First-principles data

hexagonal titanium diboride
functional: PBEsol
cell volume: 25.11 Å³
number of atoms in the cell: 3
volume per atom: 8.371 Å³

HfV₂C₂ (R3̄m, rhombohedral)
functional: PET-OMAD-S (machine-learned potential)
volume of the conventional unit cell (hexagonal axes): 169.6 Å³
number of atoms in the cell: 15

Ag₂CdGeS₂Se₂ (Fmm2, orthorhombic)
functional: AM05
conventional cell volume: 776.2 Å³
number of formula units Z: 4

K₃Na(NO₃)₄ (R3̄, rhombohedral)
functional: r²SCANh
unit cell volume (hexagonal axes, 60 atoms): 903.6 Å³

BaLaBiH₈ (C2, monoclinic)
functional: PBEsol
unit cell volume (Z = 2): 300.5 Å³
volume per atom: 13.66 Å³

Ti2CuAl (Pmmm)
functional: EAM (force field)
remark: doubtful: it relaxed to a cell whose proportions differ from the given one's by over 8%
volume of the unit cell (Z = 2): 129.1 Å³

CSi7 (I-42m)
functional: r2SCAN
conventional cell volume (Z = 2): 274.1 Å³
volume per atom: 17.13 Å³

Ba₅Ga₅Sn (P6̄m2, hexagonal)
functional: PET-OMat-S (machine-learned potential)
conventional cell volume: 352.2 Å³
number of atoms in the cell: 11